compound & space group & functional & K$_0$ [GPa] \\
\hline
Ca$_2$CoPtN & P4/mmm & DFT-r2SCAN & 91 \\